DFT results

| Formula | Symmetry | Functional | Remark | Result |
|---|---|---|---|---|
| trigonal Nb₃Co₄Ag | P3m1, no. 156 | r2SCAN | another spin order may be lower | net magnetic moment 6.35 μB/formula unit |
| rhombohedral Ba₃Sr₃PuO₈ | R3̄m, no. 166 | r2SCAN | - | net magnetic moment 4.00 μB per formula unit |
| Mg5Al6O14 | P-1 | r2SCAN | - | total magnetic moment per formula unit 0.00 μB |
| triclinic VN₄ | P1̄, no. 2 | LDA+SOC | not the ground state | magnetic moment 1.53 μB/formula unit |
| rhombohedral ZrTaFeAl₃ | R3m, no. 160 | HSE06 | another spin order may be lower | magnetic moment 3.17 μB per formula unit |
| hexagonal AcInSi | P6̄m2, no. 187 | r2SCAN | - | total magnetic moment 0.00 μB/formula unit |
| scheelite ThGeO₄ | - | r2SCAN | - | magnetic moment per formula unit 0.00 μB |
| KPt4Cu | P-6m2 | r2SCAN | - | magnetic moment 0.00 μB per formula unit |
| cubic Mg₂SmNd | Fm3̄m, no. 225 | PBEsol | another spin order may be lower | total spin moment 10.26 μB/formula unit |
| trigonal Y₂O₂Te | P3̄m1, no. 164 | r2SCAN | - | magnetic moment 0.00 μB per formula unit |
| rhombohedral LiTaO₂ | R3m, no. 160 | r2SCAN | - | total magnetic moment 0.00 μB/formula unit |
| hexagonal Cr₃TeO₈ | P6₃mc, no. 186 | r2SCAN+U | - | magnetic moment 8.00 μB/formula unit |
| orthorhombic K₂Te₃ | Immm, no. 71 | r2SCAN+rVV10 | - | total magnetic moment 0.00 μB per formula unit |
| B2 CoFe | Pm-3m | PBEsol | - | net magnetic moment per f.u. 4.47 μB |
| Heusler Co₂FeGa | - | BLYP | - | total spin moment per formula unit 5.03 μB |
| cubic V₆IrSi | Pm3̄, no. 200 | r2SCAN | - | net moment 0.00 μB/formula unit |